Simulation summary

We ran r2SCAN on AuYSe<sub>2</sub> (Ima2) and found that its volume of the unit cell (Z = 4) is 382.4 Å³.
We ran r²SCAN+U on Fe<sub>2</sub>MnO<sub>5</sub> (C2/c) and found that its conventional cell volume (Z = 4) is 312.6 Å³.
When defect chalcopyrite cobalt thiogallate is calculated with r2SCAN, the unit cell volume (14 atoms) is 289.7 Å³ and the volume per atom is 20.69 Å³.
When NbTiCa<sub>2</sub>O<sub>6</sub> (P4/mmm) is calculated with PBE, the volume of the conventional unit cell (10 atoms) is 124.1 Å³.
When In<sub>2</sub>PdZr<sub>6</sub> (P-62m) is calculated with r2SCAN, the unit-cell volume (9 atoms) is 200.2 Å³ and the volume per atom is 22.24 Å³.
When SnO (Cmc21) is calculated with PBE+D3(BJ), the volume of the conventional unit cell is 280.2 Å³, the number of atoms in the cell is 16 and the volume per atom is 17.51 Å³.
We ran CHGNet 0.3.0 (machine-learned potential) on VNbTa<sub>2</sub>Ti<sub>2</sub>C<sub>6</sub> (Amm2) and found that its unit cell volume (24 atoms) is 256.4 Å³ and its volume per atom is 10.68 Å³.
When NiCoFe<sub>2</sub> (Amm2) is calculated with MACE-MPA-0 (machine-learned potential) (remark: doubtful: it relaxed to a cell whose proportions differ from the given one's by over 8%), the unit cell volume is 275.3 Å³ and the number of formula units Z is 6.
We ran HISS on Cd<sub>3</sub>Pt (Pmmm) and found that its unit-cell volume (4 atoms) is 75.09 Å³ and its volume per atom is 18.77 Å³.
We ran GFN1-xTB (tight binding) on ordered NbMoS<sub>0.5</sub>Se<sub>3.5</sub> (P3m1) (remark: doubtful: it relaxed to a cell whose proportions differ from the given one's by over 8%) and found that its unit-cell volume is 222.1 Å³ and its number of atoms in the cell is 12.
When Al3CrO6 (P-31c) is calculated with r²SCAN+U, the conventional cell volume is 353.2 Å³ and the number of formula units Z is 4.
We ran MACE-MPA-0 (machine-learned potential) on Zr<sub>4</sub>Ca<sub>3</sub>SrN<sub>8</sub> (C2/m) and found that its volume of the conventional unit cell is 437.7 Å³ and its number of formula units Z is 2.
We ran PET-OMat-S (machine-learned potential) on Al<sub>5</sub>Mn<sub>2</sub>Hf (I4/mmm) and found that its cell volume is 242.9 Å³ and its number of atoms in the cell is 16.
When Cd<sub>2</sub>SeTe (P3m1) is calculated with PBE+D3(BJ), the unit cell volume is 126.6 Å³ and the number of formula units Z is 1.
When B2 PdCa is calculated with SCAN, the conventional cell volume is 42.73 Å³, the number of formula units Z is 1 and the volume per atom is 21.37 Å³.
When Mo (P63/mmc) is calculated with PW91, the unit cell volume is 32.16 Å³ and the number of atoms in the cell is 2.